LaNi₄Cu (space group F-43m), Cd dopant on a Cu site (Cd_Cu), on 1 of 4 sublattice sites by LDA (remark: doubtful: it includes the strain energy of another functional's geometry) => substitution energy E_sub -0.68 eV
La₂RuNi₃As₄ (space group C222), Ga dopant on an As site (Ga_As) (site 2 of 3), on 1 of 12 sublattice sites by SevenNet-0 (machine-learned potential) => substitution energy E_sub 0.35 eV
PdAu₄In₂ (space group Cmmm), Cd dopant on an In site (Cd_In), on 1 of 8 sublattice sites by r2SCAN+SOC (remark: doubtful: it includes the strain energy of another functional's geometry) => substitution energy E_sub 0.06 eV
ordered Sn₀.₅Ge₀.₅Se, As dopant on a Se site (As_Se) (next to 2 Ge and 1 Sn) in a sheet, on 1 of 16 sublattice sites by SG4 => substitution energy E_sub 1.21 eV
MoRu₂Ni₂ (space group I4mm), W dopant on a Mo site (W_Mo), on 1 of 5 sublattice sites by BLYP (remark: doubtful: it includes the strain energy of another functional's geometry) => substitution energy E_sub 0.08 eV
In₂Ga₄As₃Sb₃ (space group P31m), Si dopant on an As site (Si_As), on 1 of 9 sublattice sites by r²SCAN => substitution energy E_sub 1.32 eV
TaRhCo₄ (space group F-43m), Hf dopant on a Ta site (Hf_Ta), on 1 of 4 sublattice sites by optB86b-vdW (remark: doubtful: it includes the strain energy of another functional's geometry) => substitution energy E_sub -0.58 eV
CrFeRh₁₄ (space group P4/mmm), Cu dopant on a Rh site (Cu_Rh) (site 2 of 5), on 1 of 28 sublattice sites by PET-OMat-S (machine-learned potential) => substitution energy E_sub -0.02 eV
EuAl₃B₄O₁₂ (space group R32), S dopant on an O site (S_O) (site 2 of 3), on 1 of 24 sublattice sites by PBEsol => substitution energy E_sub 4.99 eV
HfNi₂Si₂ (space group I4/mmm), Ag dopant on a Hf site (Ag_Hf), on 1 of 5 sublattice sites by SevenNet-l3i5 (machine-learned potential) => substitution energy E_sub 2.57 eV
In₅AlAs₂Sb₄ (space group Pm), Sn dopant on an In site (Sn_In) (site 1 of 5), on 1 of 10 sublattice sites by HSE06 (remark: doubtful: it includes the strain energy of another functional's geometry) => substitution energy E_sub 1.09 eV
La₂MnIr₃Si₄ (space group C222), Ge dopant on a Si site (Ge_Si) (site 3 of 3), on 1 of 12 sublattice sites by PBEsol => substitution energy E_sub 0.42 eV
Ti₂AgAl₃ (space group R-3m), Si dopant on an Al site (Si_Al), on 1 of 12 sublattice sites by r2SCAN+D3(BJ) (remark: doubtful: it includes the strain energy of another functional's geometry) => substitution energy E_sub 0.07 eV
Sc6RhAs2 (space group P31m), Ti substituting for Sc (12-fold site), 1 in 18 by PET-OMAD-S (machine-learned potential) => substitution energy E_sub 0.27 eV
LaLuCu2O2Se2 (space group P4mm), F substituting for O, 1 in 8 by r2SCAN+D3(BJ)-ATM => substitution energy E_sub 1.02 eV
L10 MnPd (space group P4/mmm), Bi dopant on a Mn site (Bi_Mn), on 1 of 16 sublattice sites by r²SCAN => substitution energy E_sub 1.00 eV
RaCd₂Sb₂ (space group P-3m1), Ag dopant on a Cd site (Ag_Cd), on 1 of 12 sublattice sites by HSE06 (remark: doubtful: it includes the strain energy of another functional's geometry) => substitution energy E_sub 0.84 eV
InCuHfSe₃ (space group Cmcm), Zn dopant on an In site (Zn_In), on 1 of 6 sublattice sites by r2SCAN+rVV10 (remark: doubtful: it includes the strain energy of another functional's geometry) => substitution energy E_sub 1.31 eV
La₂PoH₄ (space group R-3m), Sb dopant on a Po site (Sb_Po), on 1 of 4 sublattice sites by PET-MAD-S 1.6 (machine-learned potential) => substitution energy E_sub 0.99 eV
Ti₃InN (space group C2/m), Si dopant on an In site (Si_In), on 1 of 6 sublattice sites by r2SCAN+SOC (remark: doubtful: it includes the strain energy of another functional's geometry) => substitution energy E_sub -0.68 eV
W₃Pd₁₃ (space group Amm2), Nb dopant on a W site (Nb_W) (next to 11 Pd and 1 W), on 1 of 6 sublattice sites by PBEsol => substitution energy E_sub -1.28 eV
MgCd₂ZnO₄ (space group Cm), La dopant on a Mg site (La_Mg) (site 1 of 2), on 1 of 4 sublattice sites by PET-OMat-S (machine-learned potential) => substitution energy E_sub -1.71 eV
ordered In₀.₇₅Ga₀.₂₅Se (space group P-6m2), Sb dopant on a Se site (Sb_Se) (site 1 of 4), on 1 of 24 sublattice sites by rVV10 => substitution energy E_sub 1.30 eV
Ca5Bi3O (space group Fmmm), As substituting for Bi (9-fold site), 1 in 12 by PBEsol => substitution energy E_sub -0.51 eV
tetragonal Cu₂CdGeSe₄, Sb dopant on a Se site (Sb_Se), on 1 of 16 sublattice sites by MS1 (remark: doubtful: it includes the strain energy of another functional's geometry) => substitution energy E_sub 1.24 eV
Hf2VC3 (space group I4/mmm), B substituting for C (next to 2 Hf and 4 V), 1 in 15 by r2SCAN+SOC (remark: doubtful: it includes the strain energy of another functional's geometry) => substitution energy E_sub 0.18 eV
ZrNbNO₃ (space group P2₁), Hf dopant on a Zr site (Hf_Zr), on 1 of 4 sublattice sites by r2SCAN+D3(BJ)-ATM (remark: doubtful: it includes the strain energy of another functional's geometry) => substitution energy E_sub -0.17 eV
Ga₄NPAs₂ (space group Pmm2), C dopant on a N site (C_N), on 1 of 4 sublattice sites by PBEsol => substitution energy E_sub 1.81 eV
Y₂Pd₃ZnSi₄ (space group P-4m2), Co dopant on a Pd site (Co_Pd) (4-fold site), on 1 of 12 sublattice sites by HSE06 => substitution energy E_sub 1.85 eV
1T-PtSe2 (space group P-3m1), V substituting for Pt, 1 in 9 by r²SCAN (remark: doubtful: it includes the strain energy of another functional's geometry) => substitution energy E_sub -0.60 eV
4Hb-TaSe₂ (space group P6₃/mmc), Bi dopant on a Ta site (Bi_Ta) (site 1 of 2), on 1 of 16 sublattice sites by r²SCAN (remark: doubtful: it includes the strain energy of another functional's geometry) => substitution energy E_sub 3.31 eV
Zr₂Fe₂In (space group P4/mbm), Na dopant on a Zr site (Na_Zr), on 1 of 12 sublattice sites by r2SCAN+rVV10 => substitution energy E_sub 2.53 eV